Calculated properties

Formula & Space group & Functional & Result \\
\hline
Ti3RePd2 & P4/mmm, no. 123 & DFT-PBEsol & unit cell volume (6 atoms) 90.84 Å³ \\
Ba2Sc2O5 & Pbam, no. 55 & r2SCAN+rVV10 & cell volume 278.3 Å³; number of atoms in the cell 18; volume per atom 15.46 Å³ \\
SiGeO4 & Cc, no. 9 & DFT (r2SCAN) & cell volume V (24 atoms) 372.4 Å³ \\
Sr4SbAsBr2 & P2_1/m, no. 11 & DFT-PBEsol & volume of the unit cell 542.0 Å³; number of formula units Z 2 \\